Q: What does rev-vdW-DF2 give for Ga3BNAs3 [Cm] (remark: doubtful: it includes the strain energy of another functional's geometry)?
A: The formation energy is -0.07 eV atom⁻¹.

Q: What does r2SCAN meta-GGA give for Y2MoO2 [I4/mmm]?
A: The formation energy is -1.99 eV atom⁻¹.

Task: estimate the PET-OMat-S (machine-learned potential) result for Cd6TeSe5 [P1].
Answer: formation energy -0.49 eV atom⁻¹

Task: estimate the r2SCAN+rVV10 result for Na2BaPuCl8 [P2/m].
Answer: formation energy -2.31 eV atom⁻¹

Q: What does HSE06 hybrid DFT give for Au2AsPO8 [P-4]?
A: The formation energy is -0.98 eV atom⁻¹.

Task: estimate the r2SCAN meta-GGA result for Sn2SiGe3 [P3m1].
Answer: formation energy 0.09 eV atom⁻¹

Q: What does r2SCAN meta-GGA give for CaBiGa2O6 [R3]?
A: The formation energy is -1.99 eV atom⁻¹.

Q: What does r2SCAN+U give for Cu2ZnO4 [I41/amd]?
A: The formation energy is -0.88 eV atom⁻¹.

Task: estimate the HSE06 hybrid DFT result for NiAuZn10 [Imm2] (remark: doubtful: it includes the strain energy of another functional's geometry).
Answer: formation energy -0.12 eV atom⁻¹

Task: estimate the DFT (PBEsol) result for SnZr3CGe3 [P3m1].
Answer: formation energy 0.21 eV atom⁻¹

Task: estimate the r2SCAN+rVV10 result for K2BiAuCl6 [P1].
Answer: formation energy -1.45 eV atom⁻¹

Q: What does r2SCAN meta-GGA give for YTi4N6 [Cmcm]?
A: The formation energy is -1.83 eV atom⁻¹.